Calculations on tetragonal TaPd5Ag2 [I4/mmm] with DFT (r2SCAN) yield a formation energy from the elements of -0.31 eV atom⁻¹.
Calculations on a substitutional sodium impurity at the barium site (NaBa) in rhombohedral Ba2NH [R-3m] (at the allowed chemical potentials that minimize its formation energy) with r2SCAN with HSE06 band edges (remark: further charges may be stable) yield an energy of formation for net charge +2 with the electron chemical potential at the VBM of -1.17 eV, an energy of formation for net charge +1 with the electron chemical potential at the VBM of 0.02 eV, an energy of formation for net charge 0 with the electron chemical potential at the VBM of 1.29 eV and an energy of formation for net charge -1 with the electron chemical potential at the VBM of 2.04 eV.
With r2SCAN+DMFT at 600 K with a fixed double counting, we obtain for tetragonal V4MnFe3 [P4/mmm] a relative DMFT spectral weight of the magnetic ions at the poorer gap edge (taken as 0 for no gap or a gap set by a wide band) of 0.00 %.
Calculations on tetragonal SrHfN2 [I-42d] with DFT (r2SCAN) yield a Bader volume averaged over Sr sites of 18.6 Å³, a Bader volume averaged over Hf sites of 13.1 Å³ and a Bader volume averaged over N sites of 19.4 Å³.